First-principles data

Li2SrOsCl8 [P-1] / r²SCAN+rVV10 / conventional cell volume 287.0 Å³ / number of atoms in the cell 12 / volume per atom 23.92 Å³